Calculated properties

YSc3Al4Sn4 (Cm) | DFT (PBEsol) | θD^el: 302.2 K
Sn2PbSi (C2/m) | MACE-MPA-0 (machine-learned potential) | θD^el: 130.1 K
Ge7C (Pmm2) | hybrid DFT (HSE06) | θD^el: 419.6 K